Calculated properties

C6H15BrN3NaO3 (space group P31c, no. 159) by r²SCAN+rVV10 and r²SCAN → elastic constant (C11) 45.1 GPa, elastic constant (C12) 16.7 GPa, elastic constant (C13) 13.9 GPa, elastic constant (C33) 33.0 GPa, elastic constant (C44) 10.9 GPa, elastic constant (C15) -2.7 GPa
SrSn3Ti4O12 (space group Amm2, no. 38), uniaxial [010] strain of -1% by DFT-r2SCAN → volume 13.4 Å³/atom
ZrSnO4 (space group Cmmm), at 8 GPa by DFT-HSE06 → lowest optical phonon at the zone centre (negative if imaginary) 98.52 cm⁻¹
(C10H6)(C8H4N2) (space group P-1) by r²SCAN+rVV10 → elastic constant (C24) -12.9 GPa, elastic constant (C25) 9.5 GPa, elastic constant (C26) -7.9 GPa, elastic constant (C34) -10.8 GPa, elastic constant (C35) 6.7 GPa, elastic constant (C36) -9.5 GPa